First-principles data

formula & symmetry & method & optical absorption per unit volume of a small spherical particle in water between 400 and 700 nm [μm²/μm³] & optical absorption per unit volume of a small spherical particle in water between 700 and 1350 nm [μm²/μm³] \\
\hline
Cu8Ga2Al & C2/m & r2SCAN & 20 & 2.0 \\